{"compound": "Cu2 Mn2 O7", "space_group": "Fdd2, No. 43", "method": "r2SCAN meta-GGA", "Curie Weiss temperature [K]": -301}